{"formula": "GdRh2B2C", "sg": "I4/mmm", "xc": "DFT (r2SCAN)", "remark": "metallic, and in good metals electrons carry most of the heat", "electronic thermal conductivity by Wiedemann Franz at 300 K (PBEsol) [W/(m K)]": 41, "bulk over shear modulus": 3.59, "longitudinal sound speed [km/s]": 5.71, "transverse sound speed [km/s]": 2.57, "mean sound speed [km/s]": 2.90, "Debye temperature [K]": 374, "minimum lattice thermal conductivity [W/(m K)]": 1.1}
{"formula": "Sc₂Se", "sg": "Cmcm, no. 63", "xc": "DFT (r2SCAN)", "remark": "metallic, and in good metals electrons carry most of the heat", "electronic thermal conductivity by Wiedemann Franz at 300 K [W/(m K)]": 12, "bulk over shear modulus": 1.70, "longitudinal sound speed [km/s]": 5.59, "transverse sound speed [km/s]": 3.21, "mean sound speed [km/s]": 3.57, "Debye temperature [K]": 376, "minimum lattice thermal conductivity [W/(m K)]": 0.84}
{"formula": "SrRh₂B₂N", "sg": "I4/mmm, no. 139", "xc": "DFT (r2SCAN)", "remark": "metallic, and in good metals electrons carry most of the heat", "electronic thermal conductivity by Wiedemann Franz at 300 K [W/(m K)]": 51, "bulk over shear modulus": 2.52, "longitudinal sound speed [km/s]": 6.26, "transverse sound speed [km/s]": 3.19, "mean sound speed [km/s]": 3.57, "Debye temperature [K]": 458, "minimum lattice thermal conductivity [W/(m K)]": 1.3}
{"formula": "Zr2TaB6", "sg": "P6/mmm", "xc": "DFT (r2SCAN)", "remark": "metallic, and in good metals electrons carry most of the heat", "electronic thermal conductivity by Wiedemann Franz at 300 K (PBEsol) [W/(m K)]": 130, "bulk over shear modulus": 1.17, "longitudinal sound speed [km/s]": 8.41, "transverse sound speed [km/s]": 5.32, "mean sound speed [km/s]": 5.85, "Debye temperature [K]": 812, "minimum lattice thermal conductivity [W/(m K)]": 2.3}
{"formula": "Sc3GeS2", "sg": "Immm", "xc": "DFT (r2SCAN)", "remark": "metallic, and in good metals electrons carry most of the heat", "electronic thermal conductivity by Wiedemann Franz at 300 K [W/(m K)]": 39, "bulk over shear modulus": 1.43, "longitudinal sound speed [km/s]": 6.75, "transverse sound speed [km/s]": 4.06, "mean sound speed [km/s]": 4.49, "Debye temperature [K]": 502, "minimum lattice thermal conductivity [W/(m K)]": 1.2}
{"formula": "half-Heusler MgPtSb", "xc": "DFT (r2SCAN)", "remark": "metallic, and in good metals electrons carry most of the heat", "electronic thermal conductivity by Wiedemann Franz at 300 K [W/(m K)]": 63, "bulk over shear modulus": 2.76, "longitudinal sound speed [km/s]": 4.14, "transverse sound speed [km/s]": 2.05, "mean sound speed [km/s]": 2.30, "Debye temperature [K]": 249, "minimum lattice thermal conductivity [W/(m K)]": 0.61}
{"formula": "TiAu₂Zn", "sg": "P4/mmm, no. 123", "xc": "DFT (r2SCAN)", "remark": "metallic, and in good metals electrons carry most of the heat", "electronic thermal conductivity by Wiedemann Franz at 300 K (PBEsol) [W/(m K)]": 42, "bulk over shear modulus": 3.02, "longitudinal sound speed [km/s]": 3.98, "transverse sound speed [km/s]": 1.91, "mean sound speed [km/s]": 2.14, "Debye temperature [K]": 252, "minimum lattice thermal conductivity [W/(m K)]": 0.67}
{"formula": "scandium monogermanide (ScGe)", "sg": "Pnma, no. 62", "xc": "DFT (r2SCAN)", "remark": "metallic, and in good metals electrons carry most of the heat", "electronic thermal conductivity by Wiedemann Franz at 300 K [W/(m K)]": 34, "bulk over shear modulus": 1.42, "longitudinal sound speed [km/s]": 6.08, "transverse sound speed [km/s]": 3.67, "mean sound speed [km/s]": 4.05, "Debye temperature [K]": 452, "minimum lattice thermal conductivity [W/(m K)]": 1.0}
{"formula": "Y₆IrS₅", "sg": "C2/m, no. 12", "xc": "DFT (r2SCAN)", "remark": "metallic, and in good metals electrons carry most of the heat", "electronic thermal conductivity by Wiedemann Franz at 300 K [W/(m K)]": 6.3, "bulk over shear modulus": 1.58, "longitudinal sound speed [km/s]": 5.09, "transverse sound speed [km/s]": 2.98, "mean sound speed [km/s]": 3.30, "Debye temperature [K]": 351, "minimum lattice thermal conductivity [W/(m K)]": 0.78}
{"formula": "YHfTiIr2", "sg": "I-4m2", "xc": "DFT (r2SCAN)", "remark": "metallic, and in good metals electrons carry most of the heat", "electronic thermal conductivity by Wiedemann Franz at 300 K [W/(m K)]": 13, "bulk over shear modulus": 4.54, "longitudinal sound speed [km/s]": 4.15, "transverse sound speed [km/s]": 1.71, "mean sound speed [km/s]": 1.94, "Debye temperature [K]": 211, "minimum lattice thermal conductivity [W/(m K)]": 0.56}
{"formula": "Sc₃Cu₃GeSi₂", "sg": "P6̄2m, no. 189", "xc": "DFT (r2SCAN)", "remark": "metallic, and in good metals electrons carry most of the heat", "electronic thermal conductivity by Wiedemann Franz at 300 K [W/(m K)]": 25, "bulk over shear modulus": 1.48, "longitudinal sound speed [km/s]": 6.45, "transverse sound speed [km/s]": 3.85, "mean sound speed [km/s]": 4.26, "Debye temperature [K]": 506, "minimum lattice thermal conductivity [W/(m K)]": 1.3}
{"formula": "Pd₂Au", "sg": "I4/mmm, no. 139", "xc": "DFT (r2SCAN)", "remark": "metallic, and in good metals electrons carry most of the heat", "electronic thermal conductivity by Wiedemann Franz at 300 K [W/(m K)]": 91, "bulk over shear modulus": 4.63, "transverse sound speed [km/s]": 1.62, "mean sound speed [km/s]": 1.83, "Debye temperature [K]": 218, "minimum lattice thermal conductivity [W/(m K)]": 0.64}
{"formula": "Mg4IrPdGe2", "sg": "P-6m2", "xc": "DFT (r2SCAN)", "remark": "metallic, and in good metals electrons carry most of the heat", "electronic thermal conductivity by Wiedemann Franz at 300 K [W/(m K)]": 74, "bulk over shear modulus": 1.66, "longitudinal sound speed [km/s]": 5.25, "transverse sound speed [km/s]": 3.03, "mean sound speed [km/s]": 3.36, "Debye temperature [K]": 386, "minimum lattice thermal conductivity [W/(m K)]": 0.93}
{"formula": "Pd₇Sn", "sg": "Fm3̄m, no. 225", "xc": "DFT (r2SCAN)", "remark": "metallic, and in good metals electrons carry most of the heat", "electronic thermal conductivity by Wiedemann Franz at 300 K [W/(m K)]": 34, "bulk over shear modulus": 4.04, "longitudinal sound speed [km/s]": 4.49, "transverse sound speed [km/s]": 1.94, "mean sound speed [km/s]": 2.19, "Debye temperature [K]": 262, "minimum lattice thermal conductivity [W/(m K)]": 0.75}
{"formula": "BaSn₃", "sg": "P6₃/mmc, no. 194", "xc": "DFT (r2SCAN)", "remark": "metallic, and in good metals electrons carry most of the heat", "electronic thermal conductivity by Wiedemann Franz at 300 K [W/(m K)]": 17, "bulk over shear modulus": 2.11, "longitudinal sound speed [km/s]": 2.91, "transverse sound speed [km/s]": 1.57, "mean sound speed [km/s]": 1.75, "Debye temperature [K]": 164, "minimum lattice thermal conductivity [W/(m K)]": 0.33}
{"formula": "Ca₂Ir₃Al₉", "sg": "Cmcm, no. 63", "xc": "DFT (r2SCAN)", "remark": "metallic, and in good metals electrons carry most of the heat", "electronic thermal conductivity by Wiedemann Franz at 300 K [W/(m K)]": 21, "bulk over shear modulus": 1.69, "longitudinal sound speed [km/s]": 5.83, "transverse sound speed [km/s]": 3.35, "mean sound speed [km/s]": 3.72, "Debye temperature [K]": 433, "minimum lattice thermal conductivity [W/(m K)]": 1.1}
{"formula": "V₂MoRu", "sg": "Fm3̄m, no. 225", "xc": "DFT (r2SCAN)", "remark": "metallic, and in good metals electrons carry most of the heat", "electronic thermal conductivity by Wiedemann Franz at 300 K [W/(m K)]": 49, "bulk over shear modulus": 2.10, "longitudinal sound speed [km/s]": 6.85, "transverse sound speed [km/s]": 3.70, "mean sound speed [km/s]": 4.13, "Debye temperature [K]": 513, "minimum lattice thermal conductivity [W/(m K)]": 1.4}
{"formula": "ordered Zr₀.₇₅Ti₀.₂₅Si", "sg": "Pm, no. 6", "xc": "DFT (r2SCAN)", "remark": "metallic, and in good metals electrons carry most of the heat", "electronic thermal conductivity by Wiedemann Franz at 300 K [W/(m K)]": 34, "bulk over shear modulus": 1.51, "longitudinal sound speed [km/s]": 7.27, "transverse sound speed [km/s]": 4.31, "mean sound speed [km/s]": 4.77, "Debye temperature [K]": 553, "minimum lattice thermal conductivity [W/(m K)]": 1.3}
{"formula": "NiPt", "sg": "R-3m", "xc": "DFT (r2SCAN)", "remark": "metallic, and in good metals electrons carry most of the heat", "electronic thermal conductivity by Wiedemann Franz at 300 K (PBEsol) [W/(m K)]": 170, "bulk over shear modulus": 2.14, "longitudinal sound speed [km/s]": 4.78, "transverse sound speed [km/s]": 2.56, "mean sound speed [km/s]": 2.86, "Debye temperature [K]": 359, "minimum lattice thermal conductivity [W/(m K)]": 0.98}
{"formula": "BaAuInGa2", "sg": "Imm2", "xc": "DFT (r2SCAN)", "remark": "metallic, and in good metals electrons carry most of the heat", "electronic thermal conductivity by Wiedemann Franz at 300 K [W/(m K)]": 34, "bulk over shear modulus": 2.05, "longitudinal sound speed [km/s]": 3.47, "transverse sound speed [km/s]": 1.89, "mean sound speed [km/s]": 2.11, "Debye temperature [K]": 216, "minimum lattice thermal conductivity [W/(m K)]": 0.48}
{"formula": "Sr₂Ni₃CuSi₂", "sg": "P3m1, no. 156", "xc": "DFT (r2SCAN)", "remark": "metallic, and in good metals electrons carry most of the heat", "electronic thermal conductivity by Wiedemann Franz at 300 K [W/(m K)]": 68, "bulk over shear modulus": 2.10, "longitudinal sound speed [km/s]": 5.07, "transverse sound speed [km/s]": 2.74, "mean sound speed [km/s]": 3.06, "Debye temperature [K]": 344, "minimum lattice thermal conductivity [W/(m K)]": 0.84}
{"formula": "Sc3PtGa2Al3", "sg": "P-62m", "xc": "DFT (r2SCAN)", "remark": "metallic, and in good metals electrons carry most of the heat", "electronic thermal conductivity by Wiedemann Franz at 300 K [W/(m K)]": 24, "bulk over shear modulus": 1.34, "longitudinal sound speed [km/s]": 6.18, "transverse sound speed [km/s]": 3.78, "mean sound speed [km/s]": 4.17, "Debye temperature [K]": 477, "minimum lattice thermal conductivity [W/(m K)]": 1.1}
{"formula": "PtAl₄Ge", "sg": "P4/mmm, no. 123", "xc": "DFT (r2SCAN)", "remark": "metallic, and in good metals electrons carry most of the heat", "electronic thermal conductivity by Wiedemann Franz at 300 K [W/(m K)]": 31, "bulk over shear modulus": 2.18, "longitudinal sound speed [km/s]": 5.41, "transverse sound speed [km/s]": 2.88, "mean sound speed [km/s]": 3.22, "Debye temperature [K]": 367, "minimum lattice thermal conductivity [W/(m K)]": 0.91}
{"formula": "Zr₂Al", "sg": "I4/mcm, no. 140", "xc": "DFT (r2SCAN)", "remark": "metallic, and in good metals electrons carry most of the heat", "electronic thermal conductivity by Wiedemann Franz at 300 K [W/(m K)]": 17, "bulk over shear modulus": 2.20, "longitudinal sound speed [km/s]": 5.51, "transverse sound speed [km/s]": 2.93, "mean sound speed [km/s]": 3.28, "Debye temperature [K]": 354, "minimum lattice thermal conductivity [W/(m K)]": 0.83}